Calculated properties

Task: estimate the r²SCAN result for Mg14CrAl [P-6m2].
Answer: E above hull 69 meV/atom, atomisation energy per atom 1.90 eV atom⁻¹, total density of states (TDOS) at EF 0.38 per eV per atom, unrenormalised electronic heat capacity coefficient 14.4 mJ/(mol K²) and theoretical density 2.02 g/cm³

Task: estimate the r2SCAN+rVV10 result for CsCePdS3 [P2_1/m].
Answer: E above hull 89 meV/atom, atomisation energy per atom 4.64 eV atom⁻¹, total density of states (TDOS) at EF 0.23 per eV per atom, unrenormalised electronic heat capacity coefficient 3.24 mJ/(mol K²) and theoretical density 4.66 g/cm³

Task: estimate the r²SCAN result for BaCuTe2S4 [I-42m].
Answer: E above hull 113 meV/atom, atomisation energy per atom 3.41 eV atom⁻¹, total density of states (TDOS) at EF 0.43 per eV per atom, unrenormalised electronic heat capacity coefficient 8.08 mJ/(mol K²), theoretical density 4.94 g/cm³ and formation energy per atom including spin-orbit coupling -0.629 eV atom⁻¹

Q: What does r²SCAN give for VRh3Zn2 [Cmmm]?
A: The E above hull is 0.0 meV/atom, the atomisation energy per atom is 4.52 eV atom⁻¹, the total density of states (TDOS) at EF is 0.39 per eV per atom, the unrenormalised electronic heat capacity coefficient is 5.52 mJ/(mol K²) and the theoretical density is 10.16 g/cm³.

Task: estimate the r²SCAN result for SrAu2In [R-3m].
Answer: E above hull 65 meV/atom, atomisation energy per atom 3.39 eV atom⁻¹, total density of states (TDOS) at EF 0.42 per eV per atom, unrenormalised electronic heat capacity coefficient 4.00 mJ/(mol K²), theoretical density 9.76 g/cm³ and formation energy per atom including spin-orbit coupling -0.633 eV atom⁻¹

Task: estimate the r²SCAN result for Zr4In2CP [P-3m1].
Answer: E above hull 42 meV/atom, atomisation energy per atom 5.70 eV atom⁻¹, total density of states (TDOS) at EF 0.43 per eV per atom, unrenormalised electronic heat capacity coefficient 8.16 mJ/(mol K²) and theoretical density 6.66 g/cm³

Task: estimate the r²SCAN result for HfNbSn4 [I4/mcm].
Answer: E above hull 61 meV/atom, atomisation energy per atom 4.44 eV atom⁻¹, total density of states (TDOS) at EF 0.59 per eV per atom, unrenormalised electronic heat capacity coefficient 8.28 mJ/(mol K²), theoretical density 8.73 g/cm³ and formation energy per atom including spin-orbit coupling -0.136 eV atom⁻¹

Q: What does r²SCAN give for La2Ni3Al5 [Ibam]?
A: The E above hull is 102 meV/atom, the atomisation energy per atom is 4.51 eV atom⁻¹, the total density of states (TDOS) at EF is 0.38 per eV per atom, the unrenormalised electronic heat capacity coefficient is 9.1 mJ/(mol K²) and the theoretical density is 5.39 g/cm³.

Q: What does r²SCAN give for Mg2ZnGa5 [Pbam]?
A: The E above hull is 78 meV/atom, the atomisation energy per atom is 2.43 eV atom⁻¹, the total density of states (TDOS) at EF is 0.32 per eV per atom, the unrenormalised electronic heat capacity coefficient is 6.16 mJ/(mol K²) and the theoretical density is 5.55 g/cm³.

Task: estimate the r²SCAN result for Ba4SrIn6 [P-6m2].
Answer: E above hull 45 meV/atom, atomisation energy per atom 2.76 eV atom⁻¹, total density of states (TDOS) at EF 0.55 per eV per atom, unrenormalised electronic heat capacity coefficient 14.3 mJ/(mol K²) and theoretical density 5.55 g/cm³

Q: What does r2SCAN+rVV10 give for Ge5SbTe7 [Cm]?
A: The E above hull is 59 meV/atom, the atomisation energy per atom is 3.15 eV atom⁻¹, the total density of states (TDOS) at EF is 0.41 per eV per atom, the unrenormalised electronic heat capacity coefficient is 12.6 mJ/(mol K²), the theoretical density is 6.27 g/cm³ and the formation energy per atom including spin-orbit coupling is -0.021 eV atom⁻¹.

Q: What does r²SCAN give for Ba2Pt4Ga3Al [P-4m2]?
A: The E above hull is 66 meV/atom, the atomisation energy per atom is 4.78 eV atom⁻¹, the total density of states (TDOS) at EF is 0.49 per eV per atom, the unrenormalised electronic heat capacity coefficient is 11.5 mJ/(mol K²), the theoretical density is 10.21 g/cm³ and the formation energy per atom including spin-orbit coupling is -0.864 eV atom⁻¹.

Q: What does r²SCAN give for HfPd3Au2 [Cmmm]?
A: The E above hull is 0.0 meV/atom, the atomisation energy per atom is 4.85 eV atom⁻¹, the total density of states (TDOS) at EF is 0.30 per eV per atom, the unrenormalised electronic heat capacity coefficient is 4.26 mJ/(mol K²), the theoretical density is 15.05 g/cm³ and the formation energy per atom including spin-orbit coupling is -0.610 eV atom⁻¹.

Q: What does r²SCAN give for CaIrGe2 [Cmcm]?
A: The E above hull is 53 meV/atom, the atomisation energy per atom is 4.86 eV atom⁻¹, the total density of states (TDOS) at EF is 0.40 per eV per atom, the unrenormalised electronic heat capacity coefficient is 3.80 mJ/(mol K²), the theoretical density is 8.24 g/cm³ and the formation energy per atom including spin-orbit coupling is -0.610 eV atom⁻¹.

Q: What does r²SCAN give for RuPdCuGe [F-43m]?
A: The E above hull is 96 meV/atom, the atomisation energy per atom is 4.71 eV atom⁻¹, the total density of states (TDOS) at EF is 0.42 per eV per atom, the unrenormalised electronic heat capacity coefficient is 3.92 mJ/(mol K²) and the theoretical density is 10.7 g/cm³.

Task: estimate the r2SCAN+rVV10 result for Tl3ScPu3S8 [R-3m].
Answer: E above hull 28 meV/atom, atomisation energy per atom 4.72 eV atom⁻¹, total density of states (TDOS) at EF 0.52 per eV per atom, unrenormalised electronic heat capacity coefficient 18.3 mJ/(mol K²), theoretical density 6.70 g/cm³ and formation energy per atom including spin-orbit coupling -1.553 eV atom⁻¹